First-principles data

ZnIn3AsTe4 [P1] by r2SCAN+rVV10 and r2SCAN -> frequency of the most intense IR-active phonon 159 cm⁻¹, maximum IR mode intensity 197 km/mol, total infrared intensity 1324 km/mol, highest longitudinal-optic (LO) polar mode frequency 230 cm⁻¹
Sc₃O₂F₅ [Pnma, #62] by DFT-r2SCAN -> electron DOS mass m_de 6.8 m₀, N_c at 300 K 4.4e+20 cm^-3, gap to the next-higher conduction band 0.00 eV, m_h* 2.2 m₀, effective hole mass for density of states calculations 5.5 m₀, effective density of states at the valence band edge at 300 K 3.2e+20 cm^-3
Rb2PuSbTe4 [P2/m] by r2SCAN+rVV10 -> net magnetization 0.0 Bohr magnetons per atom
DyTiO3Cl [C2/m], at 300 K by DFT-r2SCAN -> heat-carrier mean free path (median) 20 nm, median group velocity of heat-carrying phonons 2.6 km/s, median heat-carrier lifetime 7.3 ps
NiPd9Sn2 [P4/mmm] by DFT-r2SCAN -> Ni spin moment magnitude (with SOC) 1.29 Bohr magnetons, spin contribution to the total magnetic moment with SOC 2.07 μB per formula unit
Ag₃ZnO₂ [Pmm2, #25] by DFT-r2SCAN -> density ρ 8.00 g cm⁻³, E_coh per atom 3.21 eV per atom, total density of states (TDOS) at E_F 0.232 per eV per atom
La₆GeSe₃S₂ [C2/m, #12] by r2SCAN+rVV10 -> germanium electric field gradient (V_zz) 0.64 ×10²¹ V/m², Ge-site field-gradient asymmetry parameter 0.88, magnitude of C_Q(Ge) 3.05 MHz, maximum germanium nuclear quadrupole resonance (NQR) frequency 0.474 MHz, sulfur electric field gradient (V_zz) -0.45 ×10²¹ V/m², S-site field-gradient asymmetry parameter 0.37
SnPO₃F [P2₁/c, #14], Snᵢ center by r2SCAN+rVV10 with HSE06 band edges -> number of unpaired electrons in the +4 charge state 0.00, number of unpaired electrons in the +2 charge state 0.00, number of unpaired electrons in the 0 charge state 0.00, number of unpaired electrons in the -1 charge state 1, number of unpaired electrons in the -2 charge state 0.00
Si2H4O2SSe [Pc] by DFT-HSE06 -> calculated energy gap 4.3 eV
K₂AcNb₂O₇ [I4/mmm, #139] by DFT-r2SCAN -> Fermi-level DOS including spin-orbit effects 0.09 per eV per atom
SnSiSe₃ [P2₁/c, #14], v_{Si} center, at the chemical potential limit most favorable to the defect by r2SCAN+rVV10 with HSE06 band edges (remark: further charges may be stable) -> formation energy in the -4 charge state with the Fermi level at the valence band maximum 5.75 eV
RbMgAsO4·6H2O [Pmn21] by r2SCAN+rVV10 -> ΔH_f -1.4 eV per atom
BeCl2 [P42/nmc] by Boltzmann equation in r2SCAN+rVV10 -> ratio of coherence conductivity κ_c to total lattice thermal conductivity κ_L at 300 K (BTE with the r2SCAN functional) 10.00 %, mode-averaged phonon linewidth normalized by frequency at 300 K in r2SCAN with van der Waals corrections 1.4 %, direction-averaged lattice contribution to the thermal conductivity at 300 K from Boltzmann transport theory at the r2SCAN level 3.11 W m-1 K-1
Cs₂UI₄Br₂ [P1̄, #2] by r2SCAN+U shifted to the HSE06 gap -> principal refractive index at 589 nm (43° from a) 1.90, RI at 589 nm (32° from the c axis) 1.94, refractive index at 589 nm for light polarized at 40° to b 1.98
Sn₅HgSe₆ [C2/m, #12], (010) surface plane, slab thickness = 12.5 Å by DFT-PBEsol -> γ_surf 0.3 J/m2
Hf2ZrGeO8 [I-42m] by DFT-r2SCAN (remark: signs depend on the cell's orientation) -> ionic part of the EO coefficient r41 -1.17 pm/V, ionic part of the EO coefficient r63 -0.44 pm/V
Rh₂Pt₈Zn [C2/m, #12] by DFT-r2SCAN -> d ln M/d ln V 21.1, inverse volume compressibility 248 GPa
Ag₂HgSnTeS₃ [Cm, #8] by r2SCAN+rVV10 -> elastic tensor component C44 16.7 GPa, elastic tensor component C55 16.5 GPa, elastic tensor component C66 6.4 GPa, elastic tensor component C15 0.6 GPa, elastic tensor component C25 0.9 GPa, elastic tensor component C35 1.0 GPa
Co2CuSi2 [P4/mbm] by DFT-r2SCAN -> near-Fermi-level density of states (DOS, window half-width ≈ 0.2 eV) 0.292 states/eV per atom
CsRbK₄Te₂H₂ [I4/mmm, #139] by DFT-PBEsol -> average electronic part of the relative permittivity 4.077, static refractive index n(0) averaged over directions 2.019, birefringence (n_e − n_o) 0.003, wavenumber of the lowest-lying optical phonon at the Brillouin zone centre (negative if imaginary) -25.30 cm⁻¹
CdPtCl6 [P-31c] by r2SCAN+rVV10 -> energy separation between the two highest valence bands 0.00 eV
Cs2CeCl6 [P-3m1] by r2SCAN+rVV10 -> phonon free energy F_ph(50 K) 21 meV per atom, phonon free energy F_ph(100 K) 13 meV per atom, phonon free energy F_ph(200 K) -17 meV per atom, phonon free energy F_ph(298 K) -58 meV per atom, phonon free energy F_ph(600 K) -227 meV per atom, phonon free energy F_ph(1000 K) -511 meV per atom
SrIr₂Zn₂ [I4/mmm, #139] by DFT-r2SCAN -> strontium electric field gradient (V_zz) 3.82 ×10²¹ V/m², Sr-site field-gradient asymmetry parameter 0.00, magnitude of C_Q(Sr) 28.1 MHz, maximum strontium nuclear quadrupole resonance (NQR) frequency 4.69 MHz, zinc electric field gradient (V_zz) 1.33 ×10²¹ V/m², Zn-site field-gradient asymmetry parameter 0.00
TbAl₄ [Imma, #74], (001) surface plane, terminated by 2 Al over TbAl by DFT-r2SCAN -> scalar surface stress ½ Tr f (positive if tensile) 1.9 N/m
Co₂P [P6̄, #174] by DFT-r2SCAN -> shear modulus μ 101 GPa, Young's modulus E 264 GPa
alpha-Bi₂O₃ by SCAN -> calculated energy gap 2.5 eV [experiment: band gap = 2.8 eV (α, monoclinic)]
K5Bi2Sb2 [C2/m] by r2SCAN+rVV10 -> average volume per atom 40 Å³/atom
TaNbCo₄Al₂ [P4/mmm, #123] by SevenNet-l3i5 (machine-learned potential) -> elastic stiffness constant C11 258.7 GPa, elastic stiffness constant C12 125.4 GPa, elastic stiffness constant C13 194.7 GPa, elastic stiffness constant C33 186.9 GPa, elastic stiffness constant C44 66.76 GPa
LiPr(CO3)2 [C2/c] by DFT-r2SCAN -> m_e* 1.80 m₀
Sc₆As₂PS₃ [C2/m, #12] by PET-OMAD-S (machine-learned potential) -> average volume per atom 18 Å³/atom
Sc3ZrRh [C2/m] by DFT-r2SCAN -> Zr magnetic moment -0.03 Bohr magnetons
ZrTe2S6 [C2/m], -3% biaxial strain in the (001) plane by HSE06+D3(BJ) -> wavenumber of the lowest-lying optical phonon at the Brillouin zone centre (negative if imaginary) -70.50 cm⁻¹